First-principles data

| Crystal | Symmetry | Case | Method | Result |
|---|---|---|---|---|
| Ni9Si2As | P-3m1 | (0001) surface, slab: large | DFT (r2SCAN) | hydrogen adsorption energy calculated with the r²SCAN functional -1.05 eV; *OH adsorption energy ΔE from r2SCAN -0.43 eV; r2SCAN adsorption energy of H relative to that of OH -0.62 eV |
| praseodymium manganese copper arsenide Pr2Mn3Cu9As7 | P-6, No. 174 | (21-31) surface | DFT (r2SCAN) | hydrogen adsorption energy calculated with the r²SCAN functional -0.69 eV; *CH3 adsorption energy ΔE from r2SCAN 0.33 eV; r2SCAN adsorption energy of H relative to that of CH3 -1.02 eV |